Simulation summary

According to r2SCAN+rVV10, ScAlP (P21/c) has a volume of the unit cell of 868.3 Å³, a number of formula units Z of 16 and a volume per atom of 18.09 Å³.